| Compound | Symmetry | Theory | Remark | Result |
|---|---|---|---|---|
| Cu2Te3Zr | C2/m | r²SCAN | - | unit cell volume (24 atoms) 610.9 Å³ |
| LiO15Ta6 | Pmc21 | r²SCAN | - | unit-cell volume 584.3 Å³; number of atoms in the cell 44; volume per atom 13.28 Å³ |
| Fe4N | P-43m | MACE-MPA-0 (machine-learned potential) | - | conventional cell volume 54.60 Å³; number of atoms in the cell 5 |
| AlSb | F-43m | GGA-PBE | - | conventional cell volume 243.1 Å³; number of formula units Z 4 |
| V2F5 | C2/c | r2SCAN+rVV10 | - | volume of the unit cell (Z = 4) 340.5 Å³ |
| In2GaAl3Sb6 | P-4m2 | PET-OMAD-S+D3(BJ) (machine-learned potential) | - | unit cell volume 356.2 Å³; number of formula units Z 1 |
| SSeZn2 | P3m1 | Stillinger-Weber (force field) | - | unit cell volume 85.70 Å³; number of formula units Z 1 |
| Nb2Sn | I4/mmm | r²SCAN | - | unit cell volume (6 atoms) 114.8 Å³ |
| Mg2O4Pd | Cmmm | vdW-DF3-opt2 | - | unit cell volume (14 atoms) 153.8 Å³ |
| IrNiSi | P4/nmm | LDA | - | conventional cell volume (6 atoms) 72.09 Å³ |
| AgInLaPd | R3m | PET-OMat-S (machine-learned potential) | - | unit cell volume (hexagonal axes) 288.2 Å³; number of formula units Z 3; volume per atom 24.02 Å³ |
| O3TiZn | R-3 | PET-OMat-S (machine-learned potential) | - | volume of the conventional unit cell (hexagonal axes, Z = 12) 649.3 Å³ |
| AgBi2Cu3O6 | P21/c | r²SCAN | - | cell volume V (24 atoms) 331.0 Å³ |
| InTe | P-6m2 | r2SCAN+D4 | - | unit cell volume 290.5 Å³; number of formula units Z 4 |
| LiBr2 | I4/mmm | r2SCAN+rVV10 | - | volume of the conventional unit cell 332.2 Å³; number of atoms in the cell 12 |
| AlBN2 | P3m1 | GGA-PBE | - | cell volume V 33.40 Å³; number of formula units Z 1 |
| Cu5Ge | P2/m | r2SCAN+SOC | - | conventional cell volume 72.23 Å³; number of formula units Z 1; volume per atom 12.04 Å³ |
| PtF3 | P321 | PET-MAD-S 1.6 (machine-learned potential) | - | unit cell volume (12 atoms) 187.5 Å³ |
| RuBr2F2 | Cmmm | r2SCAN+rVV10 | - | volume of the conventional unit cell 194.7 Å³; number of atoms in the cell 10; volume per atom 19.47 Å³ |
| Ca2LaO6Ta | C2/m | r²SCAN | - | unit cell volume 285.8 Å³; number of atoms in the cell 20 |
| ordered U2Se0.5S0.5 | P-6m2 | r²SCAN | - | cell volume 121.9 Å³; number of atoms in the cell 6 |
| inverse Heusler Mn2CoSi | F-43m | GGA-PBE | doubtful | unit-cell volume 177.3 Å³; number of formula units Z 4 |
| ordered GaAs0.5Sb0.5 | P3m1 | GGA-PBE | - | cell volume V (4 atoms) 108.6 Å³ |
| Ge2MoN4 | P63/mmc | r²SCAN | - | unit-cell volume (14 atoms) 160.9 Å³ |
| Ti2NbB4 | Imm2 | r²SCAN | - | unit cell volume 139.0 Å³; number of atoms in the cell 14 |
| As4CdGa2Sn | I-42m | HISS | - | volume of the unit cell (16 atoms) 400.2 Å³ |
| LaFeC2 | Cc | r²SCAN | - | unit cell volume 222.7 Å³; number of atoms in the cell 16 |
| rutile O2W | - | LDA | - | unit cell volume 65.01 Å³; number of formula units Z 2; volume per atom 10.84 Å³ |
| AgCu3O4 | Pmmm | r²SCAN | - | unit cell volume (Z = 1) 92.85 Å³ |
| Fe3O11S2Tl2 | P321 | r²SCAN | - | volume of the conventional unit cell 297.5 Å³; number of atoms in the cell 18 |
| CoLi2O3 | C2/m | r2SCAN+U | - | conventional cell volume 294.5 Å³; number of atoms in the cell 36; volume per atom 8.180 Å³ |
| CuZn2F8 | P-1 | r2SCAN+rVV10 | - | volume of the conventional unit cell (Z = 1) 125.0 Å³; volume per atom 11.36 Å³ |